Calculated properties

crystal	symmetry	functional	electronic density of states at the Fermi level N(E<sub>F</sub>) [per eV per atom]
Ge3 Ni4 Pt1 Y2	P-4m2	DFT (r2SCAN)	0.66